[HSE] PtAl4Ga (space group P4/mmm): unit cell volume (6 atoms) = 106.4 Å³, volume per atom = 17.73 Å³
[r²SCAN] Ba2Sc2Te5 (space group Cmcm): volume of the conventional unit cell (Z = 4) = 1270 Å³
[PET-MAD-S 1.6 (machine-learned potential)] HgSe2 (space group Pa-3): cell volume (12 atoms) = 313.0 Å³, volume per atom = 26.08 Å³
[rev-vdW-DF2] LiOH (lithium hydroxide) (space group P4/nmm): unit-cell volume (6 atoms) = 54.06 Å³